Computed values

monoclinic Ag4SiGeSe5S in Cm, #8 was studied in DFT-r2SCAN, where its cell volume V equals 585.1 Å³, its number of formula units Z equals 2 and its volume per atom equals 24.38 Å³. orthorhombic VNbO4 (vanadium niobium oxide) in Cmmm, #65 was studied in PET-OMat-S (machine-learned potential), where its conventional cell volume equals 139.5 Å³ and its number of formula units Z equals 2. tetragonal intermetallic Y4Pt3Pd in P4/mmm, #123 was studied in DFT-HSE06, where its unit cell volume (Z = 1) equals 169.5 Å³. Within DFT-r2SCAN, trigonal Al2WO6 (aluminum tungsten oxide) in P-31m, #162 is found to have a cell volume V (9 atoms) of 83.70 Å³.